Calculated properties

Q: What does r2SCAN with HSE06 band edges give for Cl on S's site in Ag8GeS6 (space group Pna21) (site 4a at 0.12 0.27 -0.01)?
A: The donor level (+/0) above E_v is 1.52 eV and the donor level (+/0) below E_c is 0.01 eV.

Q: What does r2SCAN+rVV10 with HSE06 band edges give for Sr incorporated on the Ag sublattice (Sr_Ag) in monoclinic Ag2Al2Te3S (space group C2)?
A: The transition level (+/−) above E_v is 1.93 eV and the transition level (+/−) below E_c is 0.23 eV.

Task: estimate the DD-RSH-CAM result for F incorporated on the S sublattice (F_S) in orthorhombic GeS.
Answer: transition level (+/−) above E_v 1.12 eV and transition level (+/−) below E_c 0.53 eV

Q: What does r2SCAN meta-GGA give for P on Si's site in amorphous SiO2 (mean over sites) (remark: the same calculation in HSE06 failed its lab check; a learned potential made the glass)?
A: The donor level (+/0) above E_v is 4.83 eV, the acceptor level (0/−) above E_v is 4.23 eV and the transition level (+/−) above E_v is 4.53 eV.

Task: estimate the r2SCAN with HSE06 band edges result for La incorporated on the Ti sublattice (La_Ti) in rhombohedral BaTiO3 (space group R3m) (remark: further charges may be stable).
Answer: acceptor level (0/−) above E_v 0.55 eV and acceptor level (0/−) below E_c 3.41 eV

Task: estimate the HSE06 hybrid DFT result for O vacancy in BiVO4 (space group Pbcn) (site 8d at 0.15 0.31 0.04) (remark: further charges may be stable).
Answer: double donor level (2+/+) above E_v 2.65 eV and double donor level (2+/+) below E_c 1.08 eV

Q: What does HSE06 hybrid DFT give for H vacancy in BaCl2·H2O (space group Pnma) (site 4c at 0.08 0.25 0.66)?
A: The donor level (+/0) above E_v is 1.56 eV, the donor level (+/0) below E_c is 5.06 eV, the acceptor level (0/−) above E_v is 1.82 eV and the acceptor level (0/−) below E_c is 4.79 eV.

Q: What does HSE06 hybrid DFT give for F on S's site in CdIn4As4S (space group R3m)?
A: The donor level (+/0) above E_v is 0.47 eV and the donor level (+/0) below E_c is 0.00 eV.

Q: What does HSE06 hybrid DFT give for Si incorporated on the Al sublattice (Si_Al) in orthorhombic YAlO3?
A: The transition level (+/3−) above E_v is 6.50 eV and the transition level (+/3−) below E_c is 0.93 eV.

Task: estimate the r2SCAN+rVV10 with HSE06 band edges result for Mo incorporated on the vanadium sublattice (Mo_V) in sulvanite-type Cu3VTe4 (space group P-43m) (remark: further charges may be stable).
Answer: donor level (+/0) above E_v 0.78 eV, donor level (+/0) below E_c 0.32 eV, acceptor level (0/−) above E_v 0.93 eV and acceptor level (0/−) below E_c 0.16 eV

Task: estimate the HSE06 hybrid DFT result for the H interstitial (H_i) in orthorhombic Y3AlO6 (space group Cmc21).
Answer: transition level (+/−) above E_v 3.56 eV and transition level (+/−) below E_c 2.52 eV

Task: estimate the HSE06 hybrid DFT result for Br incorporated on the Se sublattice (Br_Se) in tetragonal SrCuSeF (space group P4/nmm).
Answer: transition level (+/−) above E_v 2.10 eV and transition level (+/−) below E_c 0.38 eV

Task: estimate the r2SCAN with HSE06 band edges result for F incorporated on the S sublattice (F_S) in hexagonal Y3CuSiS7 (space group P63) (6c (0.11, 0.58, 0.74)).
Answer: transition level (+/−) above E_v 2.13 eV and transition level (+/−) below E_c 0.62 eV

Task: estimate the r2SCAN meta-GGA result for interstitial Na in amorphous Sc2O3 (mean over sites) (remark: the same calculation in HSE06 failed its lab check; a learned potential made the glass).
Answer: donor level (+/0) above E_v 3.94 eV

Q: What does r2SCAN with HSE06 band edges give for interstitial H in Sr3Al3Ge2SbO14 (space group P321)?
A: The transition level (+/−) above E_v is 4.02 eV and the transition level (+/−) below E_c is 1.45 eV.

Q: What does HSE06 hybrid DFT give for the Lu–Mg complex (Lu_Hf–Mg_Hf) in monoclinic HfO2 (remark: the host may rearrange around Lu_Hf–Mg_Hf(-1))?
A: The transition level (−/3−) above E_v is 1.63 eV and the transition level (−/3−) below E_c is 4.06 eV.

Task: estimate the r2SCAN with HSE06 band edges result for Nb incorporated on the Ta sublattice (Nb_Ta) in B-Ta2O5 (remark: further charges may be stable).
Answer: acceptor level (0/−) above E_v 4.19 eV

Task: estimate the r2SCAN with HSE06 band edges result for Ni on Dy's site in DyPS4 (space group I41/acd) (site 8a at 0 0.25 0.38) (remark: 4f levels left out).
Answer: double donor level (2+/+) above E_v 0.34 eV, double donor level (2+/+) below E_c 2.87 eV, donor level (+/0) above E_v 0.46 eV, donor level (+/0) below E_c 2.75 eV, acceptor level (0/−) above E_v 1.19 eV and acceptor level (0/−) below E_c 2.02 eV

Q: What does r2SCAN with HSE06 band edges give for an In-on-Se antisite defect (In_Se) in chalcopyrite CuInSe2?
A: The donor level (+/0) above E_v is 0.75 eV and the donor level (+/0) below E_c is 0.01 eV.

Task: estimate the HSE06 hybrid DFT result for F on O's site in MgSO4 (space group Pnma) (site 4c at 0.12 0.25 0.77).
Answer: transition level (+/−) above E_v 3.68 eV and transition level (+/−) below E_c 4.16 eV

Q: What does HSE06 hybrid DFT give for Mg incorporated on the Ga sublattice (Mg_Ga) in monoclinic Ba4Ga2O7 (space group P21/c) (4e Wyckoff site, (x, y, z) = (0.07, 0.07, 0.2))?
A: The transition level (+/−) above E_v is 1.45 eV and the transition level (+/−) below E_c is 3.60 eV.

Task: estimate the HSE06 hybrid DFT result for the Sr–Ta complex (Sr_Hf–Ta_Hf) in HfZrO4 (space group Pc) (ordered alloy) (remark: the host may rearrange around Sr_Hf–Ta_Hf(+2); the host may rearrange around Sr_Hf–Ta_Hf(+1)).
Answer: double donor level (2+/+) above E_v 0.56 eV and double donor level (2+/+) below E_c 5.02 eV

Task: estimate the r2SCAN with HSE06 band edges result for Li incorporated on the Mg sublattice (Li_Mg) in monoclinic Mg5ZnO6 (space group C2/m) (Wyckoff site 4g, x = 0, y = 0.33, z = 0) (remark: further charges may be stable).
Answer: acceptor level (0/−) above E_v 1.12 eV and acceptor level (0/−) below E_c 4.38 eV

Task: estimate the DD-RSH-CAM result for C incorporated on the As sublattice (C_As) in tetragonal Zn2SnSiAs4 (space group I-4).
Answer: acceptor level (0/−) above E_v 0.02 eV and acceptor level (0/−) below E_c 1.47 eV